[DFT-PBEsol] AlSr3O in Pm-3m, #221: unit cell volume = 134.1 Å³, number of atoms in the cell = 5